Simulation summary

Crystal	Space group	Theory	Single-layer thickness (outermost atoms, center to center) [Å]	Centre-to-centre layer separation in the crystal [Å]	Shortest interlayer contact [Å]
monoclinic intermetallic BaSr2Ir	Cm	r²SCAN+rVV10	3.23	7.18	4.48
monoclinic C12H16Br2N2Na2O7S2	C2	r²SCAN+rVV10	14.98	13.99	1.96